First-principles data

Formula, Space group, System, Method, Remark, Zero phonon line (electron capture at charge +1) [eV], Relaxation energy (electron capture at charge +1) [eV], Mean phonon energy (electron capture at charge +1) [meV], Classical barrier to nonradiative capture (electron capture at charge +1) [eV], Emission peak if radiative (electron capture at charge +1) [eV], Emission width at 300 K (electron capture at charge +1) [eV]
UO3, Pm-3m, W on U's site, r2SCAN with HSE06 band edges, "The perfect crystal gains by a distortion that a defect or a carrier set off in another calculation, so it is probably unstable at 0 K, and these numbers are for the undistorted form", 2.20, 0.52, 85, 1.36, 1.68, 0.51